formula & space group & system & theory & remark & result \\
\hline
CuPdSbS$_{3}$ & P2$_{1}$2$_{1}$2$_{1}$, #19 & tellurium dopant on an antimony site (Te$_{\mathrm{Sb}}$), at the defect's most favorable μ limit & r²SCAN with HSE06 band edges & - & energy of formation for net charge +1 with the electron chemical potential at the VBM -0.34 eV; energy of formation for net charge 0 with the electron chemical potential at the VBM 0.55 eV; energy of formation for net charge -1 with the electron chemical potential at the VBM 1.52 eV; energy of formation for net charge -2 with the electron chemical potential at the VBM 3.35 eV; energy of formation for net charge -3 with the electron chemical potential at the VBM 4.73 eV \\
CaP & P-62m & Ca vacancy, site 3g at 0.64 0 0.5, in the growth that favours it most & r²SCAN with HSE06 band edges & further charges may be stable & energy of formation for net charge -2 with the electron chemical potential at the VBM 2.76 eV \\